Simulation summary

TiIrO4 (Pc, #7)
functional: r2SCAN
unit cell volume: 127.1 Å³
number of atoms in the cell: 12
volume per atom: 10.59 Å³

In2Al3P5 (R3m)
functional: r2SCAN
unit cell volume (hexagonal axes, 30 atoms): 675.7 Å³

ScTaIr6B (F-43m, #216)
functional: PBE
unit cell volume: 519.4 Å³
number of formula units Z: 4

La2Si2O7 (Fd-3m, #227)
functional: r2SCAN
unit cell volume: 997.4 Å³
number of formula units Z: 8

cubic KTaO3
functional: BLYP
unit cell volume: 66.76 Å³
number of atoms in the cell: 5
volume per atom: 13.35 Å³

RbS (P3121, #152)
functional: r²SCAN+rVV10
volume of the unit cell: 421.8 Å³
number of atoms in the cell: 12

Fe2O3 (R-3c, #167)
functional: rigid-ion Morse (force field)
volume of the unit cell (hexagonal axes, Z = 6): 285.1 Å³

AlSCl (Pmn21, #31)
functional: r²SCAN+rVV10
cell volume: 140.8 Å³
number of formula units Z: 2

LiMgCd3P3 (Cm, #8)
functional: r2SCAN
unit-cell volume (16 atoms): 341.6 Å³

Ba4LiCu2AgAs4 (Cm)
functional: PET-MAD-S 1.6 (machine-learned potential)
cell volume V: 729.9 Å³
number of atoms in the cell: 24

ScBiSb2Se2Te4 (Pm, #6)
functional: PET-MAD-S 1.6+D3(BJ) (machine-learned potential)
cell volume V (Z = 1): 305.8 Å³

CdHgSSe (Cm, #8)
functional: Stillinger-Weber (force field)
volume of the conventional unit cell (24 atoms): 633.4 Å³